Calculated properties

According to r2SCAN+rVV10 with HSE06 band edges, KNiF3 (110) (Pm-3m) covered by BP (110) (F-43m) has a band offset VBM(BP) − VBM(KNiF3) of 3.50 eV and a band offset CBM(BP) − CBM(KNiF3) of -0.79 eV. At the r2SCAN+rVV10 with HSE06 band edges level, Pca21 HfO2(100) on I4/mmm Sr4As2O(001) shows a band offset VBM(HfO2) − VBM(Sr4As2O) of -3.60 eV and a band offset CBM(HfO2) − CBM(Sr4As2O) of 0.69 eV. According to r2SCAN+rVV10 with HSE06 band edges, ZrOS (100) (P213) covered by ZnGa2Te4 (100) (I-4) has a band offset VBM(ZnGa2Te4) − VBM(ZrOS) of 1.89 eV and a band offset CBM(ZnGa2Te4) − CBM(ZrOS) of -0.05 eV. At the r2SCAN+rVV10 with HSE06 band edges level, F-43m CdSe(111)A on I222 Ag2BaSnSe4(100), fit 2 shows a band offset VBM(CdSe) − VBM(Ag2BaSnSe4) of -1.19 eV and a band offset CBM(CdSe) − CBM(Ag2BaSnSe4) of -0.677 eV. According to r2SCAN+rVV10 with HSE06 band edges, P4/mmm TlAlF4(001) on I-43d Bi4Ge3O12(100) has a band offset VBM(TlAlF4) − VBM(Bi4Ge3O12) of 0.887 eV and a band offset CBM(TlAlF4) − CBM(Bi4Ge3O12) of 1.57 eV. At the r2SCAN+rVV10 with HSE06 band edges level, MgWO4 (11-1) (P2/c) covered by CdO (100) (Fm-3m), lattice match 2 shows a band offset VBM(CdO) − VBM(MgWO4) of 1.18 eV and a band offset CBM(CdO) − CBM(MgWO4) of -2.76 eV. According to r2SCAN+rVV10 with HSE06 band edges, MgO (100) (Fm-3m) covered by BaS3 (100) (P-421m), lattice match 2 has a band offset VBM(BaS3) − VBM(MgO) of 0.748 eV and a band offset CBM(BaS3) − CBM(MgO) of -3.49 eV. At the r2SCAN+rVV10 with HSE06 band edges level, Ca2Ge (100) (Pnma) covered by ZnWO4 (010) (P2/c) shows a band offset VBM(ZnWO4) − VBM(Ca2Ge) of -4.17 eV and a band offset CBM(ZnWO4) − CBM(Ca2Ge) of -0.51 eV.